crystal & space group & method & result \\
\hline
wurtzite aluminum antimonide & - & r2SCAN+rVV10 & average volume of aluminum atoms by Bader partitioning 10.1 Å3; average volume of antimony atoms by Bader partitioning 48.2 Å3 \\
holmium thiophosphate & I4_1/acd & r2SCAN meta-GGA & average volume of holmium atoms by Bader partitioning 15.7 Å3; average volume of phosphorus atoms by Bader partitioning 9.8 Å3; average volume of sulfur atoms by Bader partitioning 27.6 Å3 \\
ZrNbIr6 & P4/mmm & r2SCAN meta-GGA & average volume of zirconium atoms by Bader partitioning 10.9 Å3; average volume of niobium atoms by Bader partitioning 11.0 Å3; average volume of iridium atoms by Bader partitioning 16.5 Å3 \\
MgMnBr4 & P2/m & r2SCAN+U+rVV10 & average volume of magnesium atoms by Bader partitioning 5.9 Å3; average volume of manganese atoms by Bader partitioning 12.1 Å3; average volume of bromine atoms by Bader partitioning 35.5 Å3 \\
lithium hexafluorozirconate & P-31m & r2SCAN meta-GGA & average volume of lithium atoms by Bader partitioning 2.9 Å3; average volume of zirconium atoms by Bader partitioning 9.8 Å3; average volume of fluorine atoms by Bader partitioning 13.8 Å3 \\
V3C & Pmmn & r2SCAN meta-GGA & average volume of vanadium atoms by Bader partitioning 11.8 Å3; average volume of carbon atoms by Bader partitioning 10.7 Å3 \\
ThPd2Si2 & I4/mmm & r2SCAN meta-GGA & average volume of thorium atoms by Bader partitioning 21.4 Å3; average volume of palladium atoms by Bader partitioning 18.4 Å3; average volume of silicon atoms by Bader partitioning 15.6 Å3 \\
Se2F & P1 & r2SCAN+rVV10 & average volume of selenium atoms by Bader partitioning 25.5 Å3; average volume of fluorine atoms by Bader partitioning 15.3 Å3 \\